| Compound | Symmetry | System | Theory | Remark | Result |
|---|---|---|---|---|---|
| Mg2C | Fm-3m | at 600 K | r2SCAN | - | median free path (heat carriers) 7.6 nm; median speed (heat carriers) 6.8 km/s; median lifetime (heat carriers) 1.1 ps |
| tetragonal LiIO3 | - | - | r2SCAN | - | hole mass (in the ab plane) 3.3 m_e; hole mass (along c) 13 m_e |
| GaAlN2 | P3m1 | N vacancy, site 1b at 1/3 2/3 0.87 | DD-RSH-CAM | - | transition level above valence band (0/-1) 4.40 eV; transition level below conduction band (0/-1) 0.47 eV |
| AlLaZnIn2 intermetallic | I-4m2, #119 | using the MgLaZnIn2 cell parameters | PBEsol | - | resistivity times mean free path, ρλ (along c) 16.85 10⁻¹⁶ Ω m² |
| Rb2NbOCl5 | I4mm, #107 | - | r2SCAN+rVV10 | - | mean electron effective mass 1.80 m_e |
| MoAlO2 (molybdenum aluminum oxide) | R-3m, #166 | at 12 GPa | PET-OMAD-S (machine-learned potential) | - | volume 10 Å³/atom |
| Sn5Se4 (tin selenide) | P21/c, #14 | - | r2SCAN+rVV10 | - | energy above hull 97 meV/atom; cohesive energy 3.45 eV/atom; density 5.82 g/cm³; formation energy with spin-orbit coupling -0.321 eV/atom |
| nevskite (BiSe) | P-3m1, #164 | - | r2SCAN + spin-orbit coupling | The undoped crystal's own electrons and holes change the coefficient by 10 μV/K or more up to 10²⁰ per cm³ at 300 K, up to 10²⁰ at 600 K and up to 10²¹ at 900 K, and the second set's often at heavier doping and lower temperature too. Those values, of which some even have their sign reversed, hang on the overlap, and on giving electrons and holes the same relaxation time. r2SCAN can close a real gap. HSE06 gives these bands no gap | undoped Seebeck coefficient (a, 300 K) -30 μV/K; undoped Seebeck coefficient (a, 600 K) -35 μV/K; undoped Seebeck coefficient (a, 900 K) -44 μV/K; undoped Seebeck coefficient (c, 300 K) 24 μV/K; undoped Seebeck coefficient (c, 600 K) -132 μV/K; undoped Seebeck coefficient (c, 900 K) -198 μV/K |